FeIr2Rh (Pmm2)
functional: PBEsol+DMFT
remark: not the ground state
Sommerfeld constant: 30.356 mJ/(mol K²)

Co$_{2}$Ge (Fm$\bar{3}$m)
functional: PBEsol+DMFT
Sommerfeld constant: 21.816 mJ/(mol K²)

CaCo2P2, (100) film, about 8 Å thick (on the ordered crystal's own axes)
functional: PBEsol+DMFT
Sommerfeld constant: 11.335 mJ/(mol K²)

Sc$_{2}$CoIn (P4/mmm)
functional: PBEsol+DMFT
Sommerfeld constant: 13.284 mJ/(mol K²)

Cr$_{2}$Ir$_{2}$C (C2/m)
functional: PBEsol+DMFT
Sommerfeld constant: 10.230 mJ/(mol K²)

PtNi$_{2}$Cu$_{3}$ (Cm)
functional: PBEsol+DMFT
Sommerfeld constant: 19.536 mJ/(mol K²)

Ti$_{3}$Pt$_{12}$Cu (P4/mmm)
functional: PBEsol+DMFT
Sommerfeld constant: 26.70 mJ/(mol K²)

Ir$_{2}$RhZn (I$\bar{4}$m2)
functional: PBEsol+DMFT
Sommerfeld constant: 5.724 mJ/(mol K²)